{"formula": "tetragonal Fe8Mn4Y", "sg": "I4/mmm, no. 139", "xc": "DFT-r2SCAN", "unit cell volume (26 atoms) [Å³]": 352.6, "volume per atom [Å³]": 13.56}
{"formula": "hexagonal GaSc4C2Sb", "sg": "P-6m2, no. 187", "xc": "DFT-r2SCAN", "unit cell volume [Å³]": 140.7, "number of formula units Z": 1}
{"formula": "Pt3Si2", "sg": "Cmcm", "xc": "DFT-PBEsol", "volume of the unit cell [Å³]": 296.4, "number of formula units Z": 4, "volume per atom [Å³]": 14.82}
{"formula": "tetragonal FeCaP", "sg": "P4/nmm, no. 129", "xc": "r²SCAN+rVV10", "unit cell volume (Z = 2) [Å³]": 105.7}
{"formula": "triclinic ordered Al1.5Ga2.5CO4", "sg": "P1, no. 1", "xc": "DFT (LDA)", "unit cell volume [Å³]": 231.9, "number of atoms in the cell": 18, "volume per atom [Å³]": 12.88}
{"formula": "monoclinic Si2OCl2", "sg": "C2/m, no. 12", "xc": "r²SCAN+D4", "volume of the unit cell [Å³]": 250.5, "number of atoms in the cell": 10}
{"formula": "tetragonal Bi15ZrBa40O16", "sg": "I4/mmm, no. 139", "xc": "r²SCAN+rVV10", "volume of the unit cell [Å³]": 4902, "number of formula units Z": 2}
{"formula": "tetragonal Cu2EuBaSe2F2", "sg": "P4mm, no. 99", "xc": "DFT-PBEsol", "conventional cell volume (8 atoms) [Å³]": 145.9, "volume per atom [Å³]": 18.24}
{"formula": "monoclinic ordered Cd0.4Zn0.6S", "sg": "Cm, no. 8", "xc": "DFT-PBEsol", "conventional cell volume [Å³]": 424.3, "number of atoms in the cell": 20, "volume per atom [Å³]": 21.22}
{"formula": "cubic Mn2HgTe4", "sg": "Fd-3m, no. 227", "xc": "DFT-r2SCAN", "unit cell volume (56 atoms) [Å³]": 1648}
{"formula": "FeRhNi2", "sg": "F-43m", "xc": "MACE-MPA-0 (machine-learned potential)", "unit cell volume (Z = 4) [Å³]": 197.2}
{"formula": "orthorhombic Sc4GeSe3", "sg": "Pmmm, no. 47", "xc": "DFT-PBEsol", "volume of the conventional unit cell [Å³]": 159.0, "number of formula units Z": 1}